First-principles data

Task: estimate the r2SCAN+rVV10 result for AgSc2O2(PO4) [P-1].
Answer: cell volume V 239.4 Å³ and number of atoms in the cell 20

Q: What does DFT (PBE) give for PrNi6Zn6 [Immm, No. 71]?
A: The cell volume V is 361.4 Å³ and the number of atoms in the cell is 26.

Q: What does r2SCAN meta-GGA give for Hf4AsN4Te [Pmmm, No. 47]?
A: The cell volume V (20 atoms) is 366.8 Å³ and the volume per atom is 18.34 Å³.

Q: What does DFT-LDA give for Ca5Nb35C39 [P4/m]?
A: The cell volume V is 888.8 Å³, the number of formula units Z is 1 and the volume per atom is 11.25 Å³.

Task: estimate the r2SCAN+rVV10 result for Sb2Te2S [R-3m, No. 166].
Answer: cell volume V (hexagonal axes) 449.5 Å³, number of formula units Z 3 and volume per atom 29.97 Å³

Q: What does DFT (PBEsol) give for Pt2Si [P-62m, No. 189]?
A: The cell volume V is 128.8 Å³, the number of atoms in the cell is 9 and the volume per atom is 14.32 Å³.

Q: What does DFT (PBEsol) give for ThHf3Pd12 [P-3m1, No. 164]?
A: The cell volume V is 257.6 Å³ and the number of atoms in the cell is 16.

Q: What does MS2 give for ilmenite FeTiO3?
A: The cell volume V (hexagonal axes) is 285.3 Å³ and the number of atoms in the cell is 30.

Task: estimate the r2SCAN meta-GGA result for Ag6Cu [R-3, No. 148].
Answer: cell volume V (hexagonal axes) 346.7 Å³ and number of formula units Z 3

Q: What does r2SCAN meta-GGA give for FePdAs2Se2 [P21, No. 4]?
A: The cell volume V (12 atoms) is 205.8 Å³.

Task: estimate the DFT-LDA result for InSc2AlN4 [P-4m2, No. 115].
Answer: cell volume V 105.7 Å³ and number of formula units Z 1

Task: estimate the PBE+D3(BJ) result for PbZnSeTe [R3m].
Answer: cell volume V (hexagonal axes, Z = 3) 374.5 Å³

Task: estimate the r2SCAN meta-GGA result for NaLi3Cl4 [Pm-3m, No. 221].
Answer: cell volume V 144.5 Å³, number of formula units Z 1 and volume per atom 18.06 Å³

Q: What does MS2 give for CsCl-type PtAl?
A: The cell volume V is 28.54 Å³ and the number of formula units Z is 1.

Q: What does DFT-LDA give for La2AsTe [R-3m, No. 166]?
A: The cell volume V (hexagonal axes) is 362.0 Å³, the number of atoms in the cell is 12 and the volume per atom is 30.17 Å³.

Task: estimate the r2SCAN+rVV10 result for LiY2Ru [Fm-3m, No. 225].
Answer: cell volume V (Z = 4) 332.3 Å³